Task: estimate the r2SCAN result for Ba2 Ge2 Sn3 [C2/m, no. 12].
Answer: unit cell volume (14 atoms) 442.1 Å³

Q: What does r2SCAN give for Ag1 In1 S2 [C2/m, no. 12]?
A: The unit cell volume (8 atoms) is 192.2 Å³.

Task: estimate the PET-MAD-S 1.6 (machine-learned potential) result for zinc-blende CdTe [F-43m].
Answer: unit cell volume 281.6 Å³ and number of atoms in the cell 8

Task: estimate the r2SCAN result for C1 Mn3 Ta3 [I4_1md, no. 109].
Answer: unit cell volume (56 atoms) 782.9 Å³ and volume per atom 13.98 Å³

Task: estimate the r2SCAN result for Pd1 Ru1 Sc4 [P4/mmm, no. 123].
Answer: unit cell volume (Z = 1) 118.4 Å³

Task: estimate the PBE result for marcasite-type RuAs2 [Pnnm, no. 58].
Answer: unit cell volume 103.9 Å³, number of atoms in the cell 6 and volume per atom 17.32 Å³

Task: estimate the r2SCAN result for F6 Hf1 Sr1 [R-3, no. 148].
Answer: unit cell volume (hexagonal axes, 24 atoms) 518.2 Å³

Q: What does MACE-MPA-0 (machine-learned potential) give for As2 Cs1 K2 Mg1 Rb1 [R3m, no. 160]?
A: The unit cell volume (hexagonal axes, 21 atoms) is 928.6 Å³ and the volume per atom is 44.22 Å³.